DFT results

At the r2SCAN level, a-SiO2/largely crystalline HfO2 with a layer of (La,Sr)Ox, La:Sr = 50:50 (remark: a learned potential made the glass) shows a change in threshold voltage of -0.976 V, a change in thickness on adding the layer of 2.746 Å and an energy difference ΔE per cation relative to the parent oxide crystal of -0.782 eV.